Simulation summary

[r2SCAN+rVV10] a-Sb0.36Te0.34Se0.3 (remark: a learned potential made the glass; its conductivities tend to be high): Cahill-Pohl minimum thermal conductivity at 300 K = 0.24 W/(m·K), high-temperature k_min from the Cahill model = 0.25 W/(m·K), longitudinal sound velocity = 2.24 km/s, vT = 1.15 km/s
[DFT-r2SCAN] chromium cobalt arsenide (CrCoAs) (P-62m): Cr magnetic moment = 3.13 μ_B, Co magnetic moment = 1.07 μ_B
[DFT-r2SCAN] Ba3Lu2O7 (I4/mmm): Re(ε) at 633 nm = -0.73, imaginary part of the dielectric function at 633 nm = 1.1
[r2SCAN with HSE06 band edges] chalcopyrite ZnSiP2, As_Si center, at the allowed chemical potentials that minimize its formation energy: defect formation energy of the +1 charge state for EF at the valence band edge = 0.05 eV, defect formation energy of the 0 charge state for EF at the valence band edge = 1.50 eV, defect formation energy of the -1 charge state for EF at the valence band edge = 3.38 eV